Calculations on B in Si(001) at +3% strain under H at Δμ = −0.13 eV with r2SCAN yield a surface energy γ of 0.420 J/m^2, a chemical potential for surface clearing of -1.07 eV and a distance from a phase boundary of 0.077 eV.

Calculations on NiSrP (#194) with r2SCAN, for its lowest face yield a surface energy of 0.94 J/m^2 and a work function of 3.27 eV.

Calculations on Si-containing Ge(001) at +2.7% strain in equilibrium with a reservoir of Sb at Δμ = −0.2 eV with VASP (PBE) yield a surface energy γ of 0.405 J/m^2, a chemical potential for surface clearing of -0.640 eV, a distance from a phase boundary of 0.44 eV and an energy change on segregation of 0.0551 eV.

With VASP (PBE), we obtain for B-containing Ge(001) at +1.5% strain in equilibrium with a reservoir of Sb at Δμ = −0.2 eV a surface energy γ of 0.404 J/m^2, a chemical potential for surface clearing of -0.641 eV, a distance from a phase boundary of 0.44 eV and an energy change on segregation of 0.526 eV.